DFT results

r2SCAN+rVV10 predicts that CoTaTe2 in P2_1/c has a computed single-layer band gap of 0.00 eV.
HSE06 gives CaCo2Mn4O12 in C2 a computed single-layer band gap of 3.72 eV.
r2SCAN+rVV10 predicts that Te3SeO8 in P-1 has a computed single-layer band gap of 3.31 eV, a computed minimum direct band gap of the monolayer of 3.36 eV and a computed energy gap of an isolated layer including spin–orbit effects of 3.23 eV.
HSE06 predicts that YPSe2S2 in P-1 has a computed single-layer band gap of 2.62 eV.